First-principles data

crystal & space group & functional & wavelength (dip in reflectance) [nm] & reflectance (dip in reflectance) [%] \\
\hline
Hf6Sn2As & P-62m & r2SCAN & 400 & 40 \\
RhIrO$_4$ & Cmmm & r2SCAN & 530 & 22 \\
Ti2AuZn & P4/mmm & r2SCAN & 570 & 46 \\
V2GaC & R3m & r2SCAN & 480 & 45 \\
LaY$_3$Se$_4$ & Pm-3m & r2SCAN+rVV10 & 390 & 6 \\
Hf$_2$NiPdCu$_2$In$_2$ & P-4m2 & r2SCAN & 450 & 37 \\
CaNiSn & C2/m & r2SCAN & 450 & 38 \\
BaSr2Pt2 & P4/mbm & r2SCAN & 400 & 37 \\
ScCu$_4$Zn$_2$ & I4/mmm & r2SCAN & 440 & 45 \\
La5Ir3In2 & I213 & r2SCAN & 630 & 43 \\
In$_2$Ga$_8$Al & P4/mmm & r2SCAN & 620 & 82 \\
NbTcSi & P-62m & r2SCAN & 510 & 53 \\